First-principles data

Task: estimate the r2SCAN meta-GGA result for Mn$_3$Fe$_5$ [Pmm2, orthorhombic].
Answer: resistivity times mean free path along worst axis 103 ×10⁻¹⁶ Ω m²

Task: estimate the r2SCAN+rVV10 result for Rb$_6$NbP$_4$ [P6$_3$mc, hexagonal].
Answer: resistivity times mean free path along worst axis 151 ×10⁻¹⁶ Ω m² and spin polarisation of current -99 %

Q: What does r2SCAN meta-GGA give for Li3Tl2 [R-3m]?
A: The resistivity times mean free path along worst axis is 23.6 ×10⁻¹⁶ Ω m².

Q: What does r2SCAN meta-GGA give for Sr$_2$AuGe [P2$_1$/m, monoclinic]?
A: The resistivity times mean free path along worst axis is 79.5 ×10⁻¹⁶ Ω m².

Task: estimate the r2SCAN+rVV10 result for La5Al2Se2 [Cmce].
Answer: resistivity times mean free path along worst axis 31.3 ×10⁻¹⁶ Ω m² and spin polarisation of current 0.0 %

Q: What does r2SCAN meta-GGA give for Sr5AuP [P21/m]?
A: The resistivity times mean free path along worst axis is 274 ×10⁻¹⁶ Ω m² and the spin polarisation of current is 13 %.

Task: estimate the r2SCAN meta-GGA result for Sc$_4$GaAlN$_2$ [P$\bar{6}$m2, hexagonal].
Answer: resistivity times mean free path along worst axis 58.4 ×10⁻¹⁶ Ω m²

Q: What does r2SCAN meta-GGA give for Zr$_4$AgAuN$_2$ [Amm2, orthorhombic]?
A: The resistivity times mean free path along worst axis is 40.7 ×10⁻¹⁶ Ω m².

Q: What does r2SCAN meta-GGA give for Ni$_5$Cu$_2$Ga$_2$ [C2/m, monoclinic]?
A: The resistivity times mean free path along worst axis is 13.2 ×10⁻¹⁶ Ω m².

Task: estimate the r2SCAN meta-GGA result for Tb$_2$Au$_2$In [P4/mbm, tetragonal].
Answer: resistivity times mean free path along worst axis 27.1 ×10⁻¹⁶ Ω m²

Q: What does r2SCAN meta-GGA give for Zr$_6$Rh$_5$Pt [Immm, orthorhombic]?
A: The resistivity times mean free path along worst axis is 14.7 ×10⁻¹⁶ Ω m².

Q: What does r2SCAN meta-GGA give for CaPdAlSi2 [I-4m2]?
A: The resistivity times mean free path along worst axis is 23.1 ×10⁻¹⁶ Ω m².

Task: estimate the r2SCAN meta-GGA result for Ir3AuZn4 [I4/mmm].
Answer: resistivity times mean free path along worst axis 12.2 ×10⁻¹⁶ Ω m²

Task: estimate the r2SCAN meta-GGA result for Er2Mn3Si5 [P4/mnc].
Answer: resistivity times mean free path along worst axis 63.2 ×10⁻¹⁶ Ω m² and spin polarisation of current 7 %

Q: What does r2SCAN meta-GGA give for Mg$_3$Pd$_2$Cu [Cmmm, orthorhombic]?
A: The resistivity times mean free path along worst axis is 10.5 ×10⁻¹⁶ Ω m².

Q: What does r2SCAN meta-GGA give for SrGaF6 [R-3m]?
A: The resistivity times mean free path along worst axis is 392 ×10⁻¹⁶ Ω m² and the spin polarisation of current is -100 %.

Q: What does r2SCAN meta-GGA give for NiAu$_5$Zn$_6$ [Immm, orthorhombic]?
A: The resistivity times mean free path along worst axis is 10.5 ×10⁻¹⁶ Ω m².

Q: What does r2SCAN meta-GGA give for Ni6CuAl5 [Immm]?
A: The resistivity times mean free path along worst axis is 9.35 ×10⁻¹⁶ Ω m².

Q: What does r2SCAN meta-GGA give for YRu$_2$Sb$_2$ [I4/mmm, tetragonal]?
A: The resistivity times mean free path along worst axis is 26.9 ×10⁻¹⁶ Ω m².

Q: What does r2SCAN meta-GGA give for Zr$_3$Cr$_8$Al [P1, triclinic]?
A: The resistivity times mean free path along worst axis is 65.0 ×10⁻¹⁶ Ω m².

Q: What does r2SCAN meta-GGA give for La2Rh3PtGa4 [P-4m2]?
A: The resistivity times mean free path along worst axis is 28.5 ×10⁻¹⁶ Ω m².

Q: What does r2SCAN meta-GGA give for Ba2MgGa3Ge4 [P-4m2]?
A: The resistivity times mean free path along worst axis is 216 ×10⁻¹⁶ Ω m².

Task: estimate the r2SCAN+rVV10 result for La6Bi3TeSe2 [C2/m].
Answer: resistivity times mean free path along worst axis 32.0 ×10⁻¹⁶ Ω m²

Task: estimate the r2SCAN meta-GGA result for La$_5$Rh$_2$Pt$_2$ [Cmce, orthorhombic].
Answer: resistivity times mean free path along worst axis 54.7 ×10⁻¹⁶ Ω m²